First-principles data

DFT (PBEsol) predicts that Mn4MoV5 in P4/mmm has an energy of formation of -0.25 eV per atom.
r2SCAN meta-GGA predicts that Cu4Si3 in P-3m1 has an energy of formation of 0.06 eV per atom.